DFT results

tetragonal MnSrSb₂ (#129) | MACE-MPA-0 (machine-learned potential) (remark: not the ground state) | volume of the unit cell (8 atoms): 222.7 Å³
PtAuAg2 (P4mm) | DFT (r2SCAN) | volume of the unit cell (4 atoms): 66.80 Å³
tetragonal NiK₂Cl₄ (#123) | DFT (PBEsol) | volume of the unit cell (Z = 1): 194.9 Å³
monoclinic InAl₃AsSb₃ (#8) | OFR2 | volume of the unit cell: 456.9 Å³ | number of atoms in the cell: 16
monoclinic NaFeO₄Se (#14) | r2SCAN+U+rVV10 | volume of the unit cell (28 atoms): 346.4 Å³
orthorhombic InAgLa₂Se₅ (#36) | r2SCAN+rVV10 | volume of the unit cell (Z = 4): 907.6 Å³ | volume per atom: 25.21 Å³
V5Cr (P4/mmm) | DFT (PBEsol) | volume of the unit cell (Z = 1): 75.60 Å³ | volume per atom: 12.60 Å³
orthorhombic KNiSO₄F (#33) | r2SCAN+U | volume of the unit cell (64 atoms): 883.2 Å³
monoclinic ordered Mg₀.₂₅Zn₀.₇₅F₂ (#8) | DFT (r2SCAN) | volume of the unit cell (24 atoms): 317.5 Å³
trigonal ZnCoO₂ (#156) | DFT (PBEsol) | volume of the unit cell: 137.9 Å³ | number of atoms in the cell: 12
cubic WCaF₆ (#225) | DFT (LDA) | volume of the unit cell (Z = 4): 560.0 Å³
tetragonal CoNbTi₄ (#123) | DFT (r2SCAN) | volume of the unit cell (6 atoms): 96.24 Å³ | volume per atom: 16.04 Å³